Computed values

Calculations on Cu5AuZn6 (Cmmm) with r2SCAN yield a DOS(EF) (with SOC) of 0.24 per eV per atom.
With r2SCAN, we obtain for RhIrZn2 (Fm-3m) a DOS(EF) (with SOC) of 0.57 per eV per atom and a spin-orbit-corrected cohesive energy E_coh of 3.95 eV atom⁻¹.
Calculations on Rb4FeTeCl12 (P4/mmm) with r2SCAN+U+rVV10 yield a DOS(EF) (with SOC) of 0.32 per eV per atom.
With r2SCAN+rVV10, we obtain for CdInSbS (R3m) a DOS(EF) (with SOC) of 0.00 per eV per atom.
With r2SCAN, we obtain for ZrTaCu (P4/nmm) a DOS(EF) (with SOC) of 0.89 per eV per atom and a spin-orbit-corrected cohesive energy E_coh of 5.71 eV atom⁻¹.
With r2SCAN, we obtain for SrPtGe2 (R-3m) a DOS(EF) (with SOC) of 0.30 per eV per atom.
Calculations on Sr2GeSbTe5 (Cmc2_1) with r2SCAN+rVV10 yield a DOS(EF) (with SOC) of 0.17 per eV per atom.
Calculations on MgHf3Pd4 (P4/mmm) with r2SCAN yield a DOS(EF) (with SOC) of 0.72 per eV per atom.
With r2SCAN, we obtain for Sr2In6Sn (P-3m1) a DOS(EF) (with SOC) of 0.41 per eV per atom.
Calculations on MnAg2Au (Pmm2) with r2SCAN yield a DOS(EF) (with SOC) of 0.34 per eV per atom.
Calculations on Pd3Sn2Se2 (R-3m) with r2SCAN yield a DOS(EF) (with SOC) of 0.52 per eV per atom.
With r2SCAN, we obtain for Pd6AuBi2 (C2/m) a DOS(EF) (with SOC) of 0.39 per eV per atom.
With r2SCAN, we obtain for CaRh2IrGa4 (R-3m) a DOS(EF) (with SOC) of 0.42 per eV per atom.
With r2SCAN, we obtain for Li4CuPu3Se8 (C2/m) a DOS(EF) (with SOC) of 0.51 per eV per atom.
Calculations on CaBiUO2 (I4mm) with r2SCAN yield a DOS(EF) (with SOC) of 0.32 per eV per atom.
With r2SCAN, we obtain for HfNb5Mo6 (Immm) a DOS(EF) (with SOC) of 0.71 per eV per atom.
Calculations on Hf3Zr2Bi2 (C2/m) with r2SCAN yield a DOS(EF) (with SOC) of 0.68 per eV per atom.
With r2SCAN, we obtain for LaIrGa6 (P4/mmm) a DOS(EF) (with SOC) of 0.36 per eV per atom.
Calculations on InCr2V2Te8 (Imm2) with r2SCAN+rVV10 yield a DOS(EF) (with SOC) of 0.23 per eV per atom.
Calculations on Ni12CuSb3 (P4/mmm) with r2SCAN yield a DOS(EF) (with SOC) of 0.41 per eV per atom.
With r2SCAN+rVV10, we obtain for Cs5Bi2Te5 (C2/m) a DOS(EF) (with SOC) of 0.10 per eV per atom.
With r2SCAN, we obtain for La4Mg3Sn (R-3m) a DOS(EF) (with SOC) of 1.02 per eV per atom.
Calculations on Pd4Pt4Sn (I4/mmm) with r2SCAN yield a DOS(EF) (with SOC) of 0.95 per eV per atom.
With r2SCAN, we obtain for SrAlSn2 (P2_1/m) a DOS(EF) (with SOC) of 0.21 per eV per atom.
With r2SCAN, we obtain for Ca4Ag2Au (R-3m) a DOS(EF) (with SOC) of 0.77 per eV per atom.
Calculations on Ni3Ga2Te2 (R-3m) with r2SCAN yield a DOS(EF) (with SOC) of 0.46 per eV per atom.
Calculations on Ca2NiPt4Sn3 (P-4m2) with r2SCAN yield a DOS(EF) (with SOC) of 0.45 per eV per atom.
Calculations on RhBiSb (P2_1/c) with r2SCAN yield a DOS(EF) (with SOC) of 0.07 per eV per atom.
Calculations on NiPtZn2 (P4/mmm) with r2SCAN yield a DOS(EF) (with SOC) of 0.30 per eV per atom and a spin-orbit-corrected cohesive energy E_coh of 3.59 eV atom⁻¹.
Calculations on YAuZnGa2 (I-4m2) with r2SCAN yield a DOS(EF) (with SOC) of 0.33 per eV per atom.
With r2SCAN, we obtain for Sc4W2In3C3 (C2/c) a DOS(EF) (with SOC) of 0.32 per eV per atom.
Calculations on Sr2RhPd4Sn3 (P-4m2) with r2SCAN yield a DOS(EF) (with SOC) of 0.75 per eV per atom.